Calculations on a freestanding sheet of tungsten(IV) telluride in P$\bar{6}$m2, hexagonal (3-layer) with r2SCAN+rVV10 (remark: doubtful) yield a surface electron affinity χ of 3.78 eV.
With DFT-LDA, we obtain for a freestanding sheet of ordered HfS$_{1.5}$Se$_{0.5}$ an electron affinity χ of 5.39 eV.
With r2SCAN meta-GGA, we obtain for the (110) facet of CaSr$_2$BN$_3$ in P4/mmm, tetragonal (terminated by CaSr2BN3 over CaSr2BN3, from the bulk band edges) a surface electron affinity χ of 1.11 eV.
Calculations on the (10$\bar{1}$0) facet of Nd$_2$TeS$_2$ in P$\bar{3}$m1, trigonal (terminated by half a plane of Te over NdS, from the bulk band edges) with r2SCAN+rVV10 (remark: 4f levels left out) yield a surface electron affinity χ of 3.75 eV.
Calculations on a sheet of Ge2SSe3 with DFT (PBEsol) (remark: doubtful) yield an electron affinity χ of 5.85 eV.
With DFT (PBEsol), we obtain for the (110) surface of Ba2AuP in Fm-3m (11.0 Å film) a surface electron affinity χ of 2.36 eV.
With r2SCAN meta-GGA, we obtain for the (10$\bar{1}$0) facet of Bi$_3$TeO$_9$B in P6$_3$, hexagonal (terminated by 2 O over O, from the bulk band edges) a surface electron affinity χ of 3.57 eV.
With HSE06 hybrid DFT, we obtain for the (110) facet of MgAg$_2$SiS$_4$ in I$\bar{4}$, tetragonal (terminated by half a plane of AgMg over S, from the bulk band edges) a surface electron affinity χ of 3.97 eV.
With HSE06 hybrid DFT, we obtain for the (100) facet of OsRbCsO$_4$ in I$\bar{4}$, tetragonal (6.6 Å thin film) a surface electron affinity χ of 1.70 eV.
With HSE06 hybrid DFT, we obtain for the (10$\bar{1}$1) facet of Ag$_6$BaF$_{12}$ in R$\bar{3}$m, rhombohedral (terminated by Ag (out of AgF$_2$) over 2 F (out of AgF$_2$) and 2 F, from the bulk band edges) a surface electron affinity χ of 6.97 eV.
Calculations on the (001) facet of Zn$_2$Ge$_2$AsP$_3$ in C2, monoclinic (terminated by half a plane of As over Zn, from the bulk band edges) with r2SCAN meta-GGA yield a surface electron affinity χ of 3.38 eV.
Calculations on the Ba4ErRu3O12 (31-1) surface in Cm (terminated by half a plane of O over Ba4ErRu3O4, from the bulk band edges) with r2SCAN meta-GGA (remark: 4f levels left out) yield a surface electron affinity χ of 4.47 eV.
With HSE06 hybrid DFT, we obtain for the (010) facet of AuCsClF$_2$ in C2/m, monoclinic (9.8 Å thin film) a surface electron affinity χ of 4.18 eV.
With HSE06 hybrid DFT, we obtain for the (100) surface of Sr2PtIrO6 in C2/m (ending in Sr over O, from the bulk band edges) (remark: The ionisation energy lies outside the usual range, so it may be wrong) a surface electron affinity χ of 0.46 eV.
Calculations on the (100) surface of pseudocubic Si3P4 in P-43m (ending in half a plane of Si over 2 P, from the bulk band edges) with r2SCAN meta-GGA yield a surface electron affinity χ of 4.70 eV.
Calculations on a freestanding sheet of NbS$_2$H (parallel-stacked bilayer, S on top of S) with r2SCAN+rVV10 yield an electron affinity χ of 4.34 eV.
Calculations on the (010) facet of InCuSrSe$_3$ in P2$_1$/m, monoclinic (4.0 Å thin film) with HSE06 hybrid DFT yield a surface electron affinity χ of 3.23 eV.
Calculations on the (100) facet of HfSe in I4$_1$md, tetragonal (10.6 Å thin film) with DFT (PBEsol) yield a surface electron affinity χ of 3.87 eV.
Calculations on the (112) facet of GaNi$_2$Ti$_2$Sb in I$\bar{4}$2d, tetragonal (terminated by Ti over Ti and 2 Ni, from the bulk band edges) with HSE06 hybrid DFT yield a surface electron affinity χ of 3.31 eV.
With r2SCAN meta-GGA, we obtain for the (11$\bar{2}$0) facet of ZnHg$_2$S$_3$ in P3m1, trigonal (terminated by ZnHg2S3 over ZnHg2S3, from the bulk band edges) a surface electron affinity χ of 5.35 eV.
With HSE06 hybrid DFT, we obtain for the (100) facet of Sc$_2$BaSi$_3$O$_{10}$ in P2$_1$/m, monoclinic (terminated by 2 O over O, from the bulk band edges) a surface electron affinity χ of 0.80 eV.
Calculations on the (10-11) surface of In2Te3 in R-3c (9.2 Å film) with r2SCAN meta-GGA yield a surface electron affinity χ of 4.91 eV.
Calculations on the (0001) facet of C$_{18}$H$_6$Ca$_3$O$_{12}$ in R$\bar{3}$, rhombohedral (terminated by Ca over 3 O, from the bulk band edges) with HSE06 hybrid DFT yield a surface electron affinity χ of 3.84 eV.
With HSE06 hybrid DFT, we obtain for the (21-34) surface of alpha-NaFeO2-type SrHfN2 in R-3m (ending in SrHfN2 over SrHfN2, from the bulk band edges) a surface electron affinity χ of 2.09 eV.
With r2SCAN meta-GGA, we obtain for the (010) surface of InAl2P3 in Cc (ending in InAlP over P, from the bulk band edges) a surface electron affinity χ of 3.78 eV.
With HSE06 hybrid DFT, we obtain for the (10$\bar{1}$1) facet of Ti$_2$Al$_2$BaO$_8$ in P$\bar{3}$, trigonal (8.2 Å thin film) a surface electron affinity χ of 1.88 eV.
With HSE06 hybrid DFT, we obtain for the (010) surface of K3AuSn4 in Pmmn (ending in K over Sn, from the bulk band edges) a surface electron affinity χ of 1.45 eV.